1. Mg2CdZnS4 in P3m1: SCAN+rVV10 unit-cell volume (8 atoms) 177.3 Å³
2. MgCaTe₂ in P3m1: r²SCAN+rVV10 unit cell volume (Z = 1) 133.4 Å³
3. MnNbGa2 in Pmn21: DFT (PBEsol) (remark: not the ground state) volume of the conventional unit cell (8 atoms) 116.2 Å³, volume per atom 14.53 Å³
4. USm₂O₆ in Immm: r2SCAN meta-GGA unit cell volume (18 atoms) 236.5 Å³, volume per atom 13.14 Å³
5. zinc germanate in I-42m: r2SCAN meta-GGA cell volume 183.1 Å³, number of formula units Z 2
6. chalcopyrite silver aluminum sulfide: PET-OMat-S (machine-learned potential) volume of the conventional unit cell 346.1 Å³, number of formula units Z 4, volume per atom 21.63 Å³
7. ZnAg₆Mg₃ in P4mm: r2SCAN meta-GGA unit cell volume (10 atoms) 173.3 Å³
8. AlIrVTi in F-43m: r2SCAN meta-GGA cell volume V 232.5 Å³, number of formula units Z 4
9. C₄H₉As₇ in P2₁/m: HSE06+D3(BJ) unit cell volume (40 atoms) 580.3 Å³
10. InHfSe2 in R3m: r²SCAN+rVV10 unit cell volume (hexagonal axes, Z = 3) 303.2 Å³
11. PtFeB in Cm: DFT (PBE) volume of the conventional unit cell 267.5 Å³, number of formula units Z 8
12. MgCd2ZnO4 in P3m1: DFT (PBEsol) volume of the unit cell 111.6 Å³, number of atoms in the cell 8, volume per atom 13.95 Å³
13. RhSr₃ in C2/m: vdW-DF-cx unit cell volume (Z = 4) 637.9 Å³, volume per atom 39.87 Å³
14. Ga₂Mg in R-3m: DFT (PBEsol) cell volume (hexagonal axes, 9 atoms) 188.4 Å³
15. PtLa₂O₂ in I4/mmm: r2SCAN meta-GGA cell volume V (10 atoms) 200.7 Å³
16. SnGeSe₂ in P2₁/m: r²SCAN+rVV10 unit cell volume 198.1 Å³, number of formula units Z 2
17. ZnHgMg₂S₄ in P3m1: SCAN+rVV10 unit cell volume 178.0 Å³, number of atoms in the cell 8
18. mercury telluride in P6₃/mmc: LAK volume of the unit cell 126.4 Å³, number of formula units Z 2, volume per atom 31.61 Å³
19. Mg₄RbSb₃ in P4/mmm: WC volume of the conventional unit cell 245.8 Å³, number of formula units Z 1, volume per atom 30.72 Å³
20. TlSmTe₂ in R-3m: DFT (PBEsol) unit cell volume (hexagonal axes) 408.5 Å³, number of atoms in the cell 12
21. SrAu2SiSe4 in I222: r2SCAN meta-GGA cell volume V 429.9 Å³, number of formula units Z 2, volume per atom 26.87 Å³
22. LaAcMo2N6 in R3: r²SCAN+D4 unit cell volume (hexagonal axes, 30 atoms) 399.3 Å³
23. Pt3HgIn2 in P4/mmm: BEEF-vdW (remark: doubtful: it relaxed to a cell whose proportions differ from the given one's by over 8%) unit cell volume 112.4 Å³, number of formula units Z 1
24. SrGeS₂ in P2₁/m: r2SCAN meta-GGA cell volume V 233.7 Å³, number of formula units Z 2, volume per atom 29.21 Å³
25. Sc₂Al₂Na₄Te₅Se₃ in Cm: PET-OMat-S (machine-learned potential) cell volume V 851.5 Å³, number of atoms in the cell 32
26. Bi₂ScAg₃ in C2/m: DFT (PBEsol) volume of the conventional unit cell 262.9 Å³, number of atoms in the cell 12
27. In4AsSe3 in I4/mmm: r²SCAN+rVV10 unit cell volume 384.3 Å³, number of atoms in the cell 16
28. HfTiW4 in F-43m: r2SCAN meta-GGA conventional cell volume (24 atoms) 423.1 Å³
29. Ag₄KCsRb₂Se₄ in C2/m: r²SCAN+SOC unit-cell volume 719.7 Å³, number of formula units Z 2, volume per atom 29.99 Å³
30. defect chalcopyrite zinc indium selenide: PET-OMAD-S (machine-learned potential) unit-cell volume (Z = 2) 370.3 Å³
31. WHf2VO8 in C222: DFT (PBEsol) unit cell volume 309.5 Å³, number of formula units Z 2
32. NiCo₂MoSi₅ in Cm: DFT (PBEsol) cell volume V 236.4 Å³, number of formula units Z 2